GGA-PBE predicts that TaAlBa$_2$O$_6$ in P4/mmm, #123 has a unit cell volume (10 atoms) of 131.5 Å³.
r²SCAN gives SrS2 in I4/mcm a unit cell volume (12 atoms) of 288.5 Å³.